{"formula": "Y2Pd6B", "sg": "R-3m", "case": "(0001) surface, 18.5 Å film", "xc": "HSE06", "density of states within about 0.2 eV of the Fermi level [states/eV per atom]": 0.368}
{"formula": "CaCr2Al9", "sg": "No. 191", "xc": "r2SCAN", "states at the Fermi level per eV per atom of its element (Ca 3d)": 0.25, "states at the Fermi level per eV per atom of its element (Cr 3d)": 0.69, "states at the Fermi level per eV per atom of its element (Al 3p)": 0.17}
{"formula": "3C-carborundum", "case": "interstitial Ge (Ge_i) diffusion, q=0", "xc": "CCSD(T) embedded in RPA+", "remark": "HSE06's gap at that k-point is only 0.44 eV in one structure, and the RPA is unsure at small gaps; HSE06's own value at that k-point differs by 0.55 eV from that with the cell's usual sampling, so the defect's levels disperse or its state differs; The program warned of gap_may_close; The region's orbitals weren't clearly set apart from the rest in both structures, so the two regions may not be alike; this method missed its lab check", "migration barrier (in all three dimensions) [eV]": 1.73}
{"formula": "Ag2CuSn2", "sg": "I4/mmm", "xc": "HSE06", "computed band gap [eV]": 0.00}